We ran r²SCAN on Fe₄Tm₃Ge₄ (Immm) and found that its average volume per atom is 17.1 Å3/atom.
When a substitutional Bi dopant adjacent to a substitutional Ga dopant in Ge is calculated with HSE, the complex binding energy ((Bi_Ge-Ga_Ge)⁰ formed from Bi_Ge⁺¹ + Ga_Ge⁻¹, positive means attraction) is 0.44 eV.
When In₂Ag₄Mg (P6₃/mmc) is calculated with r²SCAN (remark: metallic, and in good metals electrons carry most of the heat), the longitudinal wave velocity is 3.47 km/s, the transverse speed of sound is 1.52 km/s, the average sound velocity is 1.71 km/s, the Debye temperature (Θ_D) is 189 K and the amorphous limit of the lattice thermal conductivity is 0.50 W/mK.
When InMgLa₂ (P4/mmm) is calculated with r²SCAN, the optical reflectivity R at 450 nm is 59 %, the optical reflectivity R at 550 nm is 57 %, the optical reflectivity R at 633 nm is 58 % and the optical reflectivity R at 650 nm is 58 %.